DFT results

* CdAs (space group #61), temperature: 300, bands: hse06, carriers: holes, doping: 19: AMSET without the carriers' screening of phonons (r2SCAN's bands fitted to HSE06's, with spin-orbit coupling) AMSET-calculated hole mobility μh at 300 K 119 cm² V⁻¹ s⁻¹, hole drift mobility along the second-best axis at T = 300 K from AMSET 104 cm² V⁻¹ s⁻¹, polar optical phonon (POP) fraction of intrinsic hole scattering at 300 K 99 %, intrinsic hole–polar-phonon scattering rate at 300 K 41.1 per ps, AMSET carrier mobility at a p-type doping level of 10¹⁹ cm⁻³ and T = 300 K 97 cm² V⁻¹ s⁻¹, AMSET electrical conductivity at 300 K for a hole concentration of 10¹⁹ cm⁻³ 155 S/cm